Mg5Rh4Pd [P4/mmm], (110) surface, 4.4 Å film; DFT-r2SCAN; workfunction 3.81 eV
Al2SnO5 [Cmcm], electrons; r2SCAN+SOC; Seebeck coefficient at 600 K and a carrier concentration of 1e+18 cm⁻³ -469 μV K⁻¹; Seebeck coefficient at 600 K and a carrier concentration of 1e+19 cm⁻³ -275 μV K⁻¹; Seebeck coefficient at 600 K and a carrier concentration of 1e+20 cm⁻³ -108 μV K⁻¹